Within derived from displacements and Berry phases for the dielectric response (r2SCAN+U), SrNi2V2O8 (space group I41cd, No. 110) is found to have an average polar-mode frequency ⟨ω⟩ of 91 cm-1.